{"formula": "HfRh5Zn4", "sg": "P4/mmm", "xc": "r2SCAN meta-GGA", "shear modulus μ [GPa]": 80.5, "Young's modulus E [GPa]": 212, "Poisson coefficient": 0.32, "mass per unit volume [g/cc]": 11.2, "modulus of hydrostatic compression [GPa]": 191, "universal anisotropy": 0.27}
{"formula": "BaNd2ZnO5", "sg": "I4/mcm", "xc": "r2SCAN meta-GGA", "shear modulus μ [GPa]": 68.8, "Young's modulus E [GPa]": 175, "Poisson coefficient": 0.27, "mass per unit volume [g/cc]": 7.16, "modulus of hydrostatic compression [GPa]": 129, "universal anisotropy": 0.05}
{"formula": "TlBr2", "sg": "Pnna", "xc": "r2SCAN+rVV10", "shear modulus μ [GPa]": 5.6, "Young's modulus E [GPa]": 15.1, "Poisson coefficient": 0.34, "mass per unit volume [g/cc]": 5.73, "modulus of hydrostatic compression [GPa]": 15.8, "universal anisotropy": 0.43}
{"formula": "Hf2MoIn", "sg": "P4/mmm", "xc": "r2SCAN meta-GGA", "shear modulus μ [GPa]": 60.7, "Young's modulus E [GPa]": 158, "Poisson coefficient": 0.30, "mass per unit volume [g/cc]": 11.8, "modulus of hydrostatic compression [GPa]": 131, "universal anisotropy": 0.21}
{"formula": "WNiSi", "sg": "Pnma", "xc": "r2SCAN meta-GGA", "shear modulus μ [GPa]": 110, "Young's modulus E [GPa]": 291}
{"formula": "Sr2ScGeSe5", "sg": "Cmc21", "xc": "r2SCAN+rVV10", "shear modulus μ [GPa]": 25.0, "Young's modulus E [GPa]": 63.3, "Poisson coefficient": 0.26, "mass per unit volume [g/cc]": 4.86, "modulus of hydrostatic compression [GPa]": 43.3, "universal anisotropy": 0.49}
{"formula": "MnCo4Ge6", "sg": "I-42m", "xc": "r2SCAN meta-GGA", "shear modulus μ [GPa]": 72.5, "Young's modulus E [GPa]": 187, "Poisson coefficient": 0.29, "mass per unit volume [g/cc]": 7.61, "modulus of hydrostatic compression [GPa]": 146, "universal anisotropy": 0.65}
{"formula": "La2ScAl3", "sg": "R-3m", "xc": "r2SCAN meta-GGA", "shear modulus μ [GPa]": 45.8, "Young's modulus E [GPa]": 110, "Poisson coefficient": 0.20, "mass per unit volume [g/cc]": 4.58, "modulus of hydrostatic compression [GPa]": 59.7, "universal anisotropy": 0.14}
{"formula": "Zn2WO4", "sg": "C2/c", "xc": "r2SCAN meta-GGA", "shear modulus μ [GPa]": 45, "Young's modulus E [GPa]": 116}
{"formula": "ZrNb3Re4", "sg": "Im-3m", "xc": "r2SCAN meta-GGA", "shear modulus μ [GPa]": 122, "Young's modulus E [GPa]": 315}
{"formula": "Mn4O7", "sg": "P-1", "xc": "r2SCAN+U", "shear modulus μ [GPa]": 77.5, "Young's modulus E [GPa]": 203, "Poisson coefficient": 0.31, "mass per unit volume [g/cc]": 5.00, "modulus of hydrostatic compression [GPa]": 173, "universal anisotropy": 0.67}
{"formula": "Ba5Si", "sg": "C2/m", "xc": "r2SCAN meta-GGA", "shear modulus μ [GPa]": 6.5, "Young's modulus E [GPa]": 16.0, "Poisson coefficient": 0.24, "mass per unit volume [g/cc]": 3.60, "modulus of hydrostatic compression [GPa]": 9.6, "universal anisotropy": 1.1}
{"formula": "SrZn2Te3", "sg": "Cc", "xc": "r2SCAN+rVV10", "shear modulus μ [GPa]": 16, "Young's modulus E [GPa]": 43}
{"formula": "Zr5Ge4", "sg": "P1", "xc": "r2SCAN meta-GGA", "shear modulus μ [GPa]": 71, "Young's modulus E [GPa]": 178}
{"formula": "Mn2WO6", "sg": "Cm", "xc": "r2SCAN+U", "shear modulus μ [GPa]": 37, "Young's modulus E [GPa]": 95}
{"formula": "BaCaMgP2", "sg": "Cmc21", "xc": "r2SCAN+rVV10", "shear modulus μ [GPa]": 33, "Young's modulus E [GPa]": 80}
{"formula": "Y2AuGa3", "sg": "P3m1", "xc": "GGA-PBEsol", "shear modulus μ [GPa]": 55, "Young's modulus E [GPa]": 136}
{"formula": "Sc2GeC", "sg": "P63/mmc", "xc": "r2SCAN meta-GGA", "shear modulus μ [GPa]": 78.3, "Young's modulus E [GPa]": 190, "Poisson coefficient": 0.21, "mass per unit volume [g/cc]": 4.35, "modulus of hydrostatic compression [GPa]": 109, "universal anisotropy": 0.07}
{"formula": "YAuAl4Ge2", "sg": "R-3m", "xc": "r2SCAN meta-GGA", "shear modulus μ [GPa]": 55.0, "Young's modulus E [GPa]": 137, "Poisson coefficient": 0.25, "mass per unit volume [g/cc]": 5.66, "modulus of hydrostatic compression [GPa]": 91.6, "universal anisotropy": 0.23}
{"formula": "Sr2ZnSn3", "sg": "P63/mmc", "xc": "r2SCAN meta-GGA", "shear modulus μ [GPa]": 27.8, "Young's modulus E [GPa]": 67.9, "Poisson coefficient": 0.22, "mass per unit volume [g/cc]": 5.42, "modulus of hydrostatic compression [GPa]": 38.4, "universal anisotropy": 0.44}
{"formula": "Sc2O2Te", "sg": "P-3m1", "xc": "r2SCAN meta-GGA", "shear modulus μ [GPa]": 66, "Young's modulus E [GPa]": 168}
{"formula": "Ta3S2", "sg": "Aem2", "xc": "r2SCAN+rVV10", "shear modulus μ [GPa]": 79, "Young's modulus E [GPa]": 199}
{"formula": "Ba2Ca3Al5Si5", "sg": "P-6m2", "xc": "r2SCAN meta-GGA", "shear modulus μ [GPa]": 41.6, "Young's modulus E [GPa]": 100, "Poisson coefficient": 0.20, "mass per unit volume [g/cc]": 3.05, "modulus of hydrostatic compression [GPa]": 51.7, "universal anisotropy": 0.36}
{"formula": "CdGeN2", "sg": "Pna21", "xc": "r2SCAN meta-GGA", "shear modulus μ [GPa]": 76, "Young's modulus E [GPa]": 196}